DFT results

compound; space group; method; volume of the unit cell (hexagonal axes) [Å³]; number of atoms in the cell; volume per atom [Å³]
Hf2CN; #166; rSCAN; 286.7; 24; 11.95